Computed values

Hf4CuGeC2 (P-6m2, No. 187) was studied in r2SCAN, where its cell volume (Z = 1) equals 124.8 Å³ and its volume per atom equals 15.60 Å³.
CdSiTe3 (C222_1, No. 20) was studied in r2SCAN+rVV10, where its unit cell volume (20 atoms) equals 675.8 Å³ and its volume per atom equals 33.79 Å³.
HgZnTe2 (P3m1, No. 156) was studied in PBE, where its unit cell volume equals 396.0 Å³ and its number of formula units Z equals 3.
AuZn5 (Amm2, No. 38) was studied in PBEsol, where its cell volume V equals 173.6 Å³, its number of formula units Z equals 2 and its volume per atom equals 14.46 Å³.
Within PBEsol0, barium zincate (P3_121, No. 152) is found to have a unit cell volume (Z = 3) of 195.3 Å³.
Within r2SCAN, Sr2CuO2Cl (R-3m, No. 166) is found to have a unit-cell volume (hexagonal axes, 18 atoms) of 382.7 Å³.
Sn2GeSiO8 (Cmm2, No. 35) was studied in SevenNet-0 (machine-learned potential), where its conventional cell volume (24 atoms) equals 255.7 Å³.
Within r2SCAN, Co2Rh5Ir2 (C2/m, No. 12) is found to have a volume of the unit cell of 239.6 Å³ and a number of formula units Z of 2.
Within r2SCAN, HoY3 (P63/mmc) is found to have a unit cell volume of 266.0 Å³ and a number of formula units Z of 2.
HfNbSb (Pnma) was studied in r2SCAN, where its cell volume (Z = 4) equals 246.7 Å³ and its volume per atom equals 20.56 Å³.
Ge2Sn2SeTe3 (P4/mmm, No. 123) was studied in LDA, where its volume of the conventional unit cell equals 215.2 Å³ and its number of formula units Z equals 1.
V4CrFe (P4/mmm, No. 123) was studied in HSEsol, where its unit cell volume equals 70.51 Å³, its number of formula units Z equals 1 and its volume per atom equals 11.75 Å³.
Pd2HfGe2 (I4/mmm, No. 139) was studied in r2SCAN, where its volume of the conventional unit cell (Z = 2) equals 167.6 Å³.
Mn2SiO4 (Pnma) was studied in PBE+U, where its conventional cell volume (28 atoms) equals 339.6 Å³.
HfPt2S6 (C2/m, No. 12) was studied in r2SCAN+rVV10, where its unit-cell volume equals 362.6 Å³ and its number of atoms in the cell equals 18.
lead metaantimonate (C2/m, No. 12) was studied in LDA+U, where its unit-cell volume equals 266.2 Å³, its number of formula units Z equals 2 and its volume per atom equals 14.79 Å³.
ThMnCuGe2 (P4/nmm, No. 129) was studied in r2SCAN, where its volume of the unit cell (10 atoms) equals 182.9 Å³ and its volume per atom equals 18.29 Å³.
Within r2SCAN, Pt3Sn2S2 (R-3m, No. 166) is found to have a volume of the conventional unit cell (hexagonal axes, 21 atoms) of 429.0 Å³.
CrCoAs (P4/nmm) was studied in LDA, where its cell volume V (Z = 2) equals 72.10 Å³ and its volume per atom equals 12.02 Å³.
magnesium oxide (Fm-3m, No. 225) was studied in PET-OMat-S (machine-learned potential), where its volume of the unit cell (Z = 4) equals 77.13 Å³.
rock-salt KBr (Fm-3m) was studied in PBEsol+D3(BJ), where its cell volume V (8 atoms) equals 264.6 Å³.
Ti4WZn3 (P4/mmm, No. 123) was studied in PET-OMat-S (machine-learned potential), where its cell volume equals 126.7 Å³ and its number of formula units Z equals 1.
hexagonal close-packed palladium was studied in revPBE, where its unit-cell volume equals 31.43 Å³ and its number of atoms in the cell equals 2.
Ti4GaC3 (P6_3/mmc, No. 194) was studied in r2SCAN, where its unit cell volume equals 190.4 Å³ and its number of atoms in the cell equals 16.